## SnPd12La4 (No. 229)
DFT (r2SCAN) results
imaginary part of the dielectric constant due to interband transitions at 3 eV: 18
imaginary part of the dielectric constant due to interband transitions at 5 eV: 9.0